TaRu3 intermetallic in Pnma was studied in DFT (r2SCAN), where its ωp equals 3.90 eV, its Fermi velocity vF (rms) equals 3.50 ×10⁵ m/s, its ρ0λ product equals 12.6 ×10⁻¹⁶ Ω m², its minimum plasma frequency equals 3.12 eV, its ħω_p (max) equals 4.66 eV and its ρλ product along the best axis equals 9.50 ×10⁻¹⁶ Ω m².
V_Cs in CsSb(PO4)2 in P-3 was studied in hybrid DFT (HSE06) (remark: further charges may be stable), where its transition level ε(-/0) measured from the VBM equals 0.81 eV and its transition level ε(-/0) measured down from the CBM equals 4.42 eV.
Within DFT (r2SCAN), Y4IrAl intermetallic in F-43m is found to have an unscreened plasma energy of the conduction electrons of 1.25 eV, a position of the lowest plasmon resonance of 12.61 eV, an opaque-surface solar absorptance α_sol of 43 %, a luminous transmittance T_lum for a 10 nm thin film of 23 % and a mean imaginary dielectric constant ε₂ due to interband transitions at wavelengths of 800 to 2500 nm of 42.
Cu4Zn2Ge in Cmmm was studied in DFT (r2SCAN), where its optical reflectivity R at 450 nm equals 63 %, its optical reflectivity R at 550 nm equals 70 %, its optical reflectivity R at 633 nm equals 76 % and its optical reflectivity R at 650 nm equals 77 %.
Within OFR2, Sr2TiBiO6 (strontium titanium bismuth oxide) in R-3 (remark: doubtful: it includes the strain energy of another functional's geometry) is found to have a formation energy from the elements of -2.53 eV atom⁻¹.
Y3Pt8Ag intermetallic in R3m was studied in DFT (r2SCAN), where its formation energy from the elements equals -1.01 eV atom⁻¹.
Within DFT (r2SCAN), TaAlGe in Fdd2 is found to have an adhesion energy per unit area on MgO(001) from r2SCAN DFT of 0.88 J m⁻².
Au_i in Au2O(SeO3)2 in Pba2 (in equilibrium with the competing phases the host would decompose into) was studied in r2SCAN+rVV10 with HSE06 band edges, where its formation energy in the +1 charge state with the Fermi level at the valence band maximum equals 0.07 eV, its formation energy in the 0 charge state with the Fermi level at the valence band maximum equals 2.33 eV and its formation energy in the -1 charge state with the Fermi level at the valence band maximum equals 5.01 eV.